Formula, Space group, System, Theory, Remark, Result, experiment
tetragonal CaPPd5, P4/mmm, -, r²SCAN, "metallic, and in good metals electrons carry most of the heat", B/G 2.77; longitudinal speed of sound 4.76 km/s; sound velocity vT (shear mode) 2.35 km/s; average speed of sound 2.64 km/s; TD 311 K; minimum phonon thermal conductivity 0.83 W/mK, -
wurtz-stannite Cu2MgS4Si, -, -0.75% biaxial strain in the (100) plane, PBEsol, -, theoretical energy gap 1.79 eV, "unstrained Cu2MgS4Si (orthorhombic, Pmn21): band gap = 3.2 eV"
triclinic Cs2GeLi2O4, P-1, n-type conduction, r2SCAN with spin–orbit coupling, -, thermoelectric power (TEP) at 600 K with doping of 1e+18 per cubic centimetre -475 μV/K; thermoelectric power (TEP) at 600 K with doping of 1e+19 per cubic centimetre -280 μV/K; thermoelectric power (TEP) at 600 K with doping of 1e+20 per cubic centimetre -112 μV/K, -
hexagonal B2Ir3Sr, P6/mmm, -, PBEsol, without LO-TO splitting, top zone-centre optical mode 644 cm^-1, -
triclinic C11H24BrNO2, P-1, -, r2SCAN+rVV10, -, elastic tensor component C45 1.3 GPa; elastic tensor component C46 -1.5 GPa; elastic tensor component C56 0.3 GPa, -
tetragonal Pt5V4W, P4/mmm, -, r²SCAN, -, mean net atomic charge of V from Bader analysis 1.11 e; mean net atomic charge of W from Bader analysis 0.87 e; mean net atomic charge of Pt from Bader analysis -1.06 e, -
amorphous As34Ge27Se39, -, -, r²SCAN, a learned potential made the glass, static dielectric constant 14.4, -
orthorhombic GdCo2CmO6, Pmc21, -, HSE06, -, largest sphere-integrated Gd moment magnitude 6.87 μB; largest absolute value of the integrated magnetization in a Cm atomic sphere 6.39 μB, -
tetragonal Au5GaMg4, P4/mmm, -, r²SCAN, -, reflectivity at 450 nm 85 %; reflectivity at 550 nm 85 %; reflectivity at 633 nm 84 %; reflectivity at 650 nm 84 %, -
Sr2Zn4AlGe3, P-4m2, -, r²SCAN, -, average volume per atom 20.1 A^3/atom, -
Ru0.25Ge0.75O2, P42/mnm, randomly substituted solid solution, r²SCAN, -, ΔEf -1.64 eV per atom, -
tetragonal CaCu3La2, P4/mmm, -, r²SCAN, -, shear modulus of elasticity 21.4 GPa; tensile modulus 56.0 GPa; Poisson's ratio 0.31; mass per unit volume 5.96 g/cm^3; hydrostatic bulk modulus 48.3 GPa; universal elastic anisotropy (AU) 0.07, -